Simulation summary

## NbSe$_3$(10$\bar{2}$) on a RbNdS$_2$(0001) substrate
r2SCAN+rVV10 results
remark: this method failed a lab check: work of separation
separation work: 0.259 J m⁻²

## I4/mcm Co2B(101) on P6222 NbGe2(10-10)
r2SCAN+rVV10 results
separation work: 3.97 J m⁻²
shortest interfacial contact distance: 2.29 Å
work function difference (Co$_2$B minus NbGe$_2$): 0.665 eV

## TiN(001) on ThO2(110) (fluorite structure)
r2SCAN+rVV10 results
remark: this method failed a lab check: a work of adhesion's change between two substrates
ideal work of separation (W$_{sep}$): 1.15 J m⁻²
work of adhesion (capped at twice the metal surface energy): 1.15 J m⁻²
contact angle: 111 °

## Pd(100) on a Ba$_3$MgNb$_2$O$_9$(01$\bar{1}$1) substrate
r2SCAN+rVV10 results
remark: this method failed a lab check: work of separation
separation work: 1.83 J m⁻²

## Al$_4$C$_3$(0001) on an orthorhombic BaTiO$_3$(100) substrate
r2SCAN+rVV10 results
separation work: 1.75 J m⁻²
shortest interfacial contact distance: 1.89 Å
interface dipole potential: -0.34 eV

## Pm-3m BaSnO3(110) on Cmcm CaPtO3(110)
r2SCAN+rVV10 results
separation work: 2.49 J m⁻²
shortest interfacial contact distance: 2.01 Å
interface dipole potential: -0.25 eV

## R-3m TlBiS2(0001) on R-3m RbHoSe2(0001)
r2SCAN+rVV10 results
separation work: 0.94 J m⁻²
shortest interfacial contact distance: 3.26 Å
interface dipole potential: 3.35 eV

## PbZrO$_3$(001) on a KN$_3$(001) substrate
r2SCAN+rVV10 results
separation work: 0.789 J m⁻²
shortest interfacial contact distance: 2.46 Å
interface dipole potential: 0.0606 eV

## LaGa$_2$(0001) on a Cr$_3$C(010) substrate
r2SCAN+rVV10 results
separation work: 3.86 J m⁻²
shortest interfacial contact distance: 2.44 Å
work function difference (LaGa$_2$ minus Cr$_3$C): -0.53 eV

## rhombohedral GeTe(11$\bar{2}$0) on a Sm$_2$O$_2$S(0001) substrate
r2SCAN+rVV10 results
separation work: 0.52 J m⁻²
shortest interfacial contact distance: 1.97 Å
interface dipole potential: 1.01 eV

## C2221 BaNb2O6(001) on P21/c HfO2(111)
r2SCAN+rVV10 results
separation work: 1.85 J m⁻²
shortest interfacial contact distance: 1.95 Å
interface dipole potential: -0.514 eV

## Tm(0001) on a LiZn(100) substrate
r2SCAN+rVV10 results
separation work: 2.05 J m⁻²
shortest interfacial contact distance: 2.87 Å
work function difference (Tm minus LiZn): 0.01 eV

## two-layer LaOI
r2SCAN+rVV10 results
interfacial work of separation: 0.255 J m⁻²
interlayer sliding stiffness: 18.4 GPa/nm
interlayer gap between outermost atomic planes: 3.05 Å

## Mo$_3$Te$_4$(01$\bar{1}$2) on an AgCd$_2$GaS$_4$(100) substrate
r2SCAN+rVV10 results
remark: this method failed a lab check: work of separation
separation work: 0.293 J m⁻²

## P63/mmc La(0001) on I-42d AgGaTe2(101)
r2SCAN+rVV10 results
remark: this method failed a lab check: work of separation
separation work: 2.54 J m⁻²

## Pd$_2$Si(10$\bar{1}$0) on a TcP$_3$(100) substrate
r2SCAN+rVV10 results
remark: this method failed a lab check: work of separation
separation work: 2.17 J m⁻²

## SiO$_2$(110) (I$\bar{4}$2d) on a ScTaO$_4$(010) substrate
r2SCAN+rVV10 results
separation work: 2.80 J m⁻²
shortest interfacial contact distance: 1.66 Å
interface dipole potential: 2.44 eV

## MgCl$_2$(0001) on a CaCrO$_4$(100) substrate
r2SCAN+rVV10 results
separation work: 0.224 J m⁻²
shortest interfacial contact distance: 3.05 Å
interface dipole potential: -0.101 eV

## Ho$_2$O$_2$Se(0001) on a Mg$_3$Sb$_2$(0001) substrate
r2SCAN+rVV10 results
separation work: 1.16 J m⁻²
shortest interfacial contact distance: 1.97 Å
interface dipole potential: -0.70 eV

## Fe(100) on a KNbO$_3$(100) substrate, fit 2
r2SCAN+rVV10 results
remark: this method failed a lab check: work of separation
separation work: 0.682 J m⁻²

## CuAlSe$_2$(110) on an AlGaAs$_2$(100) [zincblende (110)] substrate
r2SCAN+rVV10 results
separation work: 1.53 J m⁻²
shortest interfacial contact distance: 2.34 Å
interface dipole potential: 0.0940 eV

## R-3 MgPSe3(0001) on P-4m2 CdZnTe2(100) [zincblende (110)]
r2SCAN+rVV10 results
separation work: 0.181 J m⁻²
shortest interfacial contact distance: 3.73 Å
interface dipole potential: -0.0796 eV

## Ti$_2$AlC(0001) on a SrTiO$_3$(100) substrate
r2SCAN+rVV10 results
remark: this method failed a lab check: work of separation
separation work: 3.28 J m⁻²

## P-4m2 InGaP2(100) [zincblende (110)] on F-43m ZnSe(110)
r2SCAN+rVV10 results
separation work: 1.46 J m⁻²
shortest interfacial contact distance: 2.31 Å
interface dipole energy: 0.16 eV

## bilayer Nb2AgTe4
r2SCAN+rVV10 results
remark: this method failed a lab check: work of separation
interfacial work of separation: 0.459 J m⁻²

## film of Ag(111) on InTaO$_4$(010)
r2SCAN+rVV10 results
remark: this method failed a lab check: a work of adhesion's change between two substrates
ideal work of separation (W$_{sep}$): 1.01 J m⁻²
work of adhesion (capped at twice the metal surface energy): 1.01 J m⁻²
contact angle: 100 °

## P-3m1 La2O3(0001) on P2/c MgWO4(010)
r2SCAN+rVV10 results
separation work: 1.00 J m⁻²
shortest interfacial contact distance: 1.90 Å
interface dipole potential: -0.07 eV

## Fm-3m Ag(111) on P63/mmc MoSe2(0001)
r2SCAN+rVV10 results
remark: this method failed a lab check: work of separation
separation work: 0.771 J m⁻²

## Ti$_2$AlN(0001) on a CaCO$_3$(0001) substrate
r2SCAN+rVV10 results
remark: this method failed a lab check: work of separation
separation work: 2.15 J m⁻²

## F-43m InSb(110) on Pnma PrScO3(100)
r2SCAN+rVV10 results
separation work: 0.518 J m⁻²
shortest interfacial contact distance: 2.08 Å
interface dipole potential: 0.875 eV

## P63/mmc MoSe2(0001) on P-3m1 CaMg2Sb2(10-11)
r2SCAN+rVV10 results
separation work: 0.35 J m⁻²
shortest interfacial contact distance: 2.81 Å
interface dipole potential: 0.28 eV

## I-42d AgGaSe2(103) on 4H SiC(10-10)
r2SCAN+rVV10 results
separation work: 2.06 J m⁻²
shortest interfacial contact distance: 2.00 Å